First-principles data

Formula, Symmetry, Functional, Result
WMo3Cr4, Pmmm, r2SCAN meta-GGA, C11 470 GPa; C12 131 GPa; C13 130 GPa; C22 400 GPa; C23 195 GPa; C33 398 GPa
Fe₃(PO₄)₂·8H₂O, C2/m, r2SCAN+U+rVV10, C46 -0.7 GPa
intermetallic Zn₂In₃Ga₄, C2/m, r2SCAN meta-GGA, C11 57.4 GPa; C12 51.5 GPa; C13 50.1 GPa; C22 68.8 GPa; C23 32.1 GPa; C33 76.9 GPa
gadolinium zinc titanium oxide (Gd₂ZnTiO₆), P2₁/c, r2SCAN meta-GGA, C46 3.9 GPa
Sr₂Pb₂HoCu₃O₈, P2₁/c, r2SCAN meta-GGA, C44 53.1 GPa; C55 27.1 GPa; C66 30.1 GPa; C15 -11.8 GPa; C25 -3.9 GPa; C35 -5.2 GPa
TlNbV2O8, Pnma, r2SCAN meta-GGA, C44 8.1 GPa; C55 25.4 GPa; C66 9.0 GPa
KBPO₄F, Cc, r2SCAN meta-GGA, C11 86.7 GPa; C12 32.8 GPa; C13 17.1 GPa; C22 130 GPa; C23 16.3 GPa; C33 52.0 GPa
magnesium rhodium ruthenium oxide (MgRh₂RuO₆), R3, r2SCAN meta-GGA, C11 307 GPa; C12 168 GPa; C13 177 GPa; C33 279 GPa; C44 127 GPa; C14 -15.7 GPa
LaAsO₃, R3m, r2SCAN meta-GGA, C11 127 GPa; C12 97.1 GPa; C13 42.0 GPa; C33 29.7 GPa; C44 12.8 GPa; C14 8.1 GPa
CoHPO₃·H₂O, Pca2₁, r2SCAN+U+rVV10, C44 12.4 GPa; C55 31.5 GPa; C66 27.9 GPa
Co₂O(PO₄), C2/c, r2SCAN+U, C44 81.2 GPa; C55 86.0 GPa; C66 85.4 GPa; C15 -6.4 GPa; C25 -6.2 GPa; C35 -18.6 GPa
strontium silver germanide (Sr₃Ag₄Ge₂), C2/m, r2SCAN meta-GGA, C11 74.6 GPa; C12 35.3 GPa; C13 29.4 GPa; C22 99.4 GPa; C23 35.5 GPa; C33 78.7 GPa